| formula | symmetry | functional | result |
|---|---|---|---|
| Fr2MnPo2 | Ibam | r2SCAN+rVV10 | largest spin moment within a sphere 4.40 μB |
| CeAcS3 | Pnma | r2SCAN+rVV10 | largest spin moment within a sphere 0.98 μB; best other order less best altermagnet -1.1 meV per magnetic atom |